Simulation summary

crystal & symmetry & system & theory & result \\
\hline
cubic zinc monosulfide & - & uniaxially strained by +1% along [111] & PBE+D3(BJ) & energy relative to the unstrained cell 0.677 meV/atom; uniaxial stress, positive in tension 1.176 GPa \\
rhombohedral InAlN₂ (indium aluminum nitride) & R3̄m, No. 166 & -1% (0001) biaxial strain & DFT-PBE & energy relative to the unstrained cell 3.266 meV/atom; mean in-plane stress, positive in tension -4.937 GPa \\
monoclinic In₆PNAs₂Sb₂ & Cm, No. 8 & shear strain of +3.6% between the [100] and [010] directions & DFT-PBEsol & energy relative to the unstrained cell 3.502 meV/atom; shear stress 1.154 GPa \\
ZrO2 & P42/nmc & +3% uniaxial strain along [110] & DFT (LDA) & energy relative to the unstrained cell 13.54 meV/atom; uniaxial stress, positive in tension 13.20 GPa \\
AlBNAs & R3m & +2.4% biaxial strain in the (10-10) plane & PBEsol+D3 & energy relative to the unstrained cell 15.44 meV/atom; mean in-plane stress, positive in tension 8.210 GPa \\
B3 aluminium arsenide & - & uniaxially strained by +0.5% along [111] & GFN1-xTB (tight binding) & energy relative to the unstrained cell 0.151 meV/atom; uniaxial stress, positive in tension 0.467 GPa \\
rutile GeO2 & P42/mnm & +3% biaxial strain in the (100) plane & DFT (LDA) & energy relative to the unstrained cell 18.33 meV/atom; mean in-plane stress, positive in tension 10.58 GPa \\
GaAlP2 & P3m1 & +2% uniaxial strain along [0001] & GFN1-xTB (tight binding) & energy relative to the unstrained cell 3.531 meV/atom; uniaxial stress, positive in tension 2.556 GPa \\